## magnesium copper phosphide (MgCuP) (space group P6₃mc)
PET-MAD-S 1.6 (machine-learned potential) results
unit-cell volume: 88.49 Å³
number of formula units Z: 2

## rubidium potassium scandium fluoride (RbKScF₅) (space group Pmmm)
TM results
cell volume V (8 atoms): 151.0 Å³